DFT results

r2SCAN gives Pd5AgSi [P4/mmm, no. 123] a cell volume (7 atoms) of 107.8 Å³ and a volume per atom of 15.40 Å³.

r2SCAN gives SrCa2Pd2 [P4/mbm, no. 127] a cell volume (Z = 2) of 267.4 Å³.